First-principles data

SrLa₅Au₆ [C2/m], Ag_Au (next to 6 Au, 6 La and 2 Sr), 1 in 18 / r2SCAN+rVV10 / density of electronic states g(E) within roughly 0.4 eV on either side of the Fermi level 0.759 states/eV per atom
Ti₂Pt₂Se₇Te [P3m1], on the lattice of Zr2Pt2Se7Te / r2SCAN+rVV10 / density of electronic states g(E) within roughly 0.4 eV on either side of the Fermi level 0.437 states/eV per atom